Simulation summary

Mn4Ir7Ge6 (space group Im-3m)
functional: r2SCAN
size of the spin moment per manganese atom with spin-orbit interaction included: 4.18 Bohr magnetons
spin contribution to the total magnetic moment with SOC: 18.46 μB per formula unit

hexagonal zinc chromium oxide Zn₂Cr₃O₈ (space group P6₃mc)
functional: r2SCAN+U
average net Bader charge per Zn atom: 1.40 e
average net Bader charge per Cr atom: 2.05 e
average net Bader charge per O atom: -1.12 e

tetragonal Ba₃Sr₄Ag intermetallic (space group P4/mmm)
functional: r2SCAN
5d-projected local density of states at the Fermi level per eV per barium atom: 0.43
4d-projected local density of states at the Fermi level per eV per strontium atom: 0.52
4d-projected local density of states at the Fermi level per eV per silver atom: 0.027

triclinic cerium hafnium oxide CeHf₇O₁₆ (space group P1)
functional: r2SCAN
mean atomic volume: 11.5 Å^3/atom

orthorhombic yttrium orthoferrite (space group Pnma)
functional: r2SCAN+U and HSE06
static k value: 24.2

MnFe2Co3 (space group P4/mmm), +2.4% biaxial strain in the (110) plane, other dimensions held
functional: r2SCAN+rVV10
average DOS within approximately ±0.2 eV of the Fermi level: 0.246 states/eV per atom
spin polarization around the Fermi energy: 18.87 %
largest local magnetic moment (spin contribution): 3.443 Bohr magnetons
energy relative to the unstrained structure: 19.65 meV atom⁻¹
avg. in-plane stress (+ = tension): 10.76 GPa

hexagonal titanium rhenium nitride TiRe₄N₃ (space group P6̄m2)
functional: r2SCAN
formation energy per atom: -0.51 eV/atom

tetragonal Zn₄MnSe₄Te (space group I4̄)
functional: r2SCAN
formation energy per atom: -0.80 eV/atom

CrRh5Pt2 (space group I4/mmm)
functional: r2SCAN
mean atomic volume: 14.0 Å^3/atom

monoclinic W₃Al₂GeSi₃ (space group C2)
functional: r2SCAN
formation energy per atom: -0.19 eV/atom

orthorhombic Sc₂InAl₅ intermetallic (space group Amm2)
functional: r2SCAN
real permittivity ε′ at 633 nm: -2.3
imaginary dielectric function ε2(633 nm): 29

Li2CaThTe4 (space group P2/m)
functional: r2SCAN+rVV10
electron density-of-states effective mass: 0.77 m_0
effective DOS Nc (T = 300 K): 1.7e+19 per cm³
energy distance from the lowest conduction band to the next: 1.01 eV
hole effective mass mh*: 0.81 m_0
valence-band density-of-states effective mass: 2.0 m_0
Nv at 300 K: 7.3e+19 per cm³

monoclinic ZrSe₃ (zirconium triselenide) (space group P2₁/m), Se monovacancy (V_Se), site 2e at 0.61 0.25 0.83, in the growth that favours it most
functional: r2SCAN+rVV10 with HSE06 band edges
defect formation energy of the 0 charge state for EF at the valence band edge: 0.57 eV

NaNi3O6 (space group C2/m)
functional: r2SCAN+U
G-modulus: 44 GPa
Young's modulus: 110 GPa

orthorhombic zirconium arsenide Zr₂As₅ (space group Cmcm)
functional: r2SCAN+rVV10
C_abs/V of a small sphere in water (400–700 nm): 13 μm²/μm³
C_abs/V of a small sphere in water (700–1350 nm): 4.6 μm²/μm³

Cu4SiGeTe6 (space group Cm)
functional: MACE-MPA-0 (machine-learned potential)
mean atomic volume: 27.3 Å^3/atom